Task: estimate the PBEsol result for Zn2AlGa3O8 (R-3m).
Answer: computed E_g (direct) 2.945 eV

Q: What does r2SCANh give for Hg1 S4 Zn3 (Cm) (under 1 GPa pressure)?
A: The computed E_g (direct) is 2.258 eV.

Task: estimate the mBJ result for O9 Pb2 Sn1 Ti3 (P4/mmm).
Answer: computed E_g (direct) 1.707 eV

Q: What does HSE06 give for Cs1 I6 In1 Sr1 (P312)?
A: The computed E_g (direct) is 2.849 eV.

Task: estimate the r2SCAN result for N2 O1 Si1 Ti1 (Cc).
Answer: computed E_g (direct) 2.821 eV

Q: What does vdW-DF3-opt1 give for C₂₂H₁₈O₂ (P-1) (under 4 GPa pressure)?
A: The computed E_g (direct) is 1.874 eV.

Task: estimate the HSE12s result for InGaSe2 (Pmn21).
Answer: computed E_g (direct) 2.015 eV

Q: What does DSH give for GaSCl (R3m)?
A: The computed E_g (direct) is 4.982 eV.

Q: What does HSE03 give for BaHfIrAl (F-43m)?
A: The computed E_g (direct) is 1.028 eV and the hole effective mass (harmonic mean over directions) is 0.174 m0.

Q: What does PBEsol give for Hg4 Se4 Sn1 Te2 Zn1 (Cm) (under 4 GPa pressure) (remark: doubtful: the gap is so narrow that the bands may be crossed or inverted)?
A: The computed E_g (direct) is 0.616 eV.

Task: estimate the HSEsol result for Bi1 O2 P1 Sr5 (Cm) (at the lattice parameters of Ba₅BiPO₂).
Answer: computed E_g (direct) 1.282 eV and median optical transition energy 3.450 eV

Q: What does evGW@r2SCAN give for C2 Ca1 F6 O6 S2 (R-3) (-2.4% biaxial strain parallel to (0001))?
A: The computed E_g (direct) is 11.62 eV.

Task: estimate the r2SCAN+D3(BJ) result for Be1 K3 Rb1 Sb2 (R3m).
Answer: computed E_g (direct) 1.577 eV

Q: What does LDA give for As1 Ca2 Mg1 P1 (Cmc2₁) (+1.6% biaxial strain parallel to (010))?
A: The computed E_g (direct) is 1.330 eV.

Q: What does HSE06 give for As2 Ba1 O6 (C2/c)?
A: The computed E_g (direct) is 4.885 eV.

Task: estimate the DD-r2SCANH result for C1 Cl2 F2 (Fdd2) (under 1.5 GPa pressure).
Answer: computed E_g (direct) 9.925 eV

Q: What does HISS give for In1 Lu1 Se2 (R3m) (+1% biaxial strain parallel to (0001))?
A: The computed E_g (direct) is 2.351 eV, the strain energy E_s is 1.419 meV per atom and the average in-plane normal stress (+ tensile, − compressive) is 0.810 GPa.

Q: What does evGW0@r2SCAN give for C1 Ca1 F1 Na1 O3 (P-6m2)?
A: The computed E_g (direct) is 7.150 eV.

Q: What does MN15 give for CsSrH2F (P4/mmm) (+2% biaxial strain in the (001) plane)?
A: The computed E_g (direct) is 5.149 eV.

Task: estimate the evGW0@r2SCAN result for B1 Ga1 N1 P1 (Pmc2₁).
Answer: computed E_g (direct) 1.665 eV

Q: What does HSE06 give for NaRb2TlCl6 (R-3)?
A: The computed E_g (direct) is 3.417 eV.

Q: What does MS-PBEl give for Mg5 O6 Zn1 (P-3m1) (+0.75% biaxial strain parallel to (0001))?
A: The computed E_g (direct) is 3.867 eV.

Task: estimate the optB86b-vdW result for C6 F15 P1 (R-3) (under 4.5 GPa pressure).
Answer: computed E_g (direct) 4.728 eV

Task: estimate the HSE06 result for Mg3 Se7 Zn4 (R3m).
Answer: computed E_g (direct) 2.560 eV and hole effective mass (harmonic mean over directions) 0.460 m0

Q: What does HSE12s+SOC give for Al4P3Sb (R3m)?
A: The computed E_g (direct) is 1.149 eV.

Task: estimate the LDA result for Ga1 N3 Sc2 (I4/mmm) (under 9 GPa pressure).
Answer: computed E_g (direct) 0.325 eV

Q: What does HSE06+D3 give for Al1 In1 S2 Se1 (Cmc2₁) (+3% (010) biaxial strain, out-of-plane dimension fixed)?
A: The computed E_g (direct) is 2.513 eV, the strain energy E_s is 16.74 meV per atom and the average in-plane normal stress (+ tensile, − compressive) is 3.605 GPa.

Task: estimate the HSE06 result for Sr2HfS4 (I4/mmm).
Answer: computed E_g (direct) 1.344 eV

Task: estimate the HSE06 result for β-GaN (-2% biaxial strain parallel to (110)).
Answer: computed E_g (direct) 3.107 eV
In the lab, unstrained GaN (sphalerite, F-43m) shows a band gap of 3.27 eV.

Task: estimate the r2SCAN result for Cu1 Lu1 S3 Sr1 (Cmcm).
Answer: computed E_g (direct) 1.749 eV

Q: What does HSE12s give for C₅H₄N₂O₂ (P2₁/m)?
A: The computed E_g (direct) is 4.594 eV.

Q: What does HSE06+D3(BJ) give for C8 O4 S2 (Pca2₁)?
A: The computed E_g (direct) is 2.275 eV and the hole effective mass (harmonic mean over directions) is 2.247 m0.